At the r2SCAN meta-GGA level, Mg₆ZnFe₁₇O₃₁N (space group P1) shows a largest atomic moment of 3.79 μB, a magnetisation of 0.10 T and a lead of parallel spins over the best other order of -364 meV per magnetic atom. According to r2SCAN meta-GGA, Fe₂Sb₃Te (space group Pm) has a calculated band gap of 0.00 eV. At the SevenNet-0 (machine-learned potential) level, Cs₃FI₂ (space group P-3m1) (remark: doubtful: it relaxed to a cell whose proportions differ from the given one's by over 8%) shows a lowest optical phonon at the zone centre (negative if imaginary) of 26.65 cm⁻¹. According to r2SCAN meta-GGA, chalcopyrite silver gallium disulfide (space group I-42d) (remark: signs depend on the cell's orientation) has an ions' part of the Pockels coefficient (r41) of -1.36 pm/V and an ions' part of the Pockels coefficient (r63) of -1.37 pm/V. At the r2SCAN+rVV10 level, C16H32N2O9 (space group C2) shows a shear modulus of 12.0 GPa, a Young's modulus of 30.8 GPa, a Poisson ratio of 0.28, a density of 1.59 g/cm³, a hydrostatic bulk modulus of 22.9 GPa and a universal anisotropy index of 0.53. At the HSE06 hybrid DFT level, ZnMn₂WN₄ (space group I-4) (temperature: 300) (remark: without scattering by spins) shows a lattice thermal conductivity in its best direction at 300 K by the Boltzmann equation in HSE06 of 33.72 W/(m K), a mean lattice thermal conductivity with one isotope of each element at 300 K by the Boltzmann equation in HSE06 of 34.48 W/(m K), a lattice thermal conductivity along a at 300 K by the Boltzmann equation in HSE06 of 33.72 W/(m K), a lattice thermal conductivity along b at 300 K by the Boltzmann equation in HSE06 of 33.72 W/(m K) and a lattice thermal conductivity along c at 300 K by the Boltzmann equation in HSE06 of 31.76 W/(m K). According to GGA-PBEsol, the point defect Pb(Sn)[0] (site 1 of 3) in Pb₄Sn₃S₅Se₂ (space group Cm) (42-atom cell, μi = μi(pure element)) has a formation energy of -0.17 eV. At the r2SCAN, for the best-conducting or the mean polarisation level, Nd₂Mg (space group Cmcm) (remark: above a zero of ε1 at 1.14 eV that is too damped to count) shows an energy of the lowest plasmon for the best-conducting or the mean polarisation of 10.88 eV. According to r2SCAN + SOC, Fe₃Co₄Zn (space group P4/mmm) has a magnetic anisotropy constant of -0.47 MJ/m³, a magnetic anisotropy energy of -0.038 meV per magnetic atom and a spin magnetisation of 1.88 T. At the r2SCAN meta-GGA level, AgTi₄Se₈ (space group R-3m) shows a magnetisation of 0.031 T and a spin polarisation at Fermi level of 41 %. At the r2SCAN meta-GGA level, GdTl₃ (space group Pm-3m) shows a bulk modulus of 53 GPa. According to r2SCAN meta-GGA, InGaN₂ (space group Pmc2₁) has an electron density of states mass of 0.10 m_e, an effective density of conduction states at 300 K of 8.2e+17 per cm³, a distance to the next conduction band of 2.77 eV, a hole mass of 0.85 m_e, a hole density of states mass of 1.2 m_e and an effective density of valence states at 300 K of 3.4e+19 per cm³.